Computed values

* Y2AuZn16 (R3m): DFT-r2SCAN elastic constant (C11) 177 GPa, elastic constant (C12) 66.4 GPa, elastic constant (C13) 52.8 GPa, elastic constant (C33) 186 GPa, elastic constant (C44) 51.7 GPa, elastic constant (C14) -3.3 GPa
* Nb14ZnSn (P4/mmm), 119Sn Mössbauer spectrum: DFT-r2SCAN isomer shift against CaSnO3 or SnO2 (Sn) 1.41 mm/s, quadrupole splitting (Sn) -0.01 mm/s, field gradient Vzz (Sn) 0.154 ×10²¹ V/m², field gradient's asymmetry (Sn) 0.00
* PPdSc (Pnma, orthorhombic): DFT-r2SCAN elastic constant (C44) 78.2 GPa, elastic constant (C55) 75.7 GPa, elastic constant (C66) 88.1 GPa
* NbIr3 (P63/mmc), (0001) surface, 8.9 Å film: r2SCAN+SOC density of states within about 0.2 eV of the Fermi level 0.764 states/eV per atom
* CuPt-ordered Ga0.5Al0.5As, arsenic self-interstitial, in the growth that favours it most: r2SCAN with HSE06 band edges (remark: further charges may be stable) formation energy with Fermi level in mid gap 3.66 eV
* Cl2H8N4Zn (C2/m, monoclinic): r2SCAN+rVV10 bulk modulus 33 GPa
* C3H3O2Br (Cmc2_1, orthorhombic): r2SCAN+rVV10 electron density of states mass 7.4 m_e, effective density of conduction states at 300 K 5.1e+20 per cm³, distance to the next conduction band 0.12 eV, hole mass 4.8 m_e, hole density of states mass 7.4 m_e, effective density of valence states at 300 K 5e+20 per cm³
* SbTe2 (R-3m, rhombohedral), (0001) surface: r2SCAN+D4 surface energy 0.2 J/m2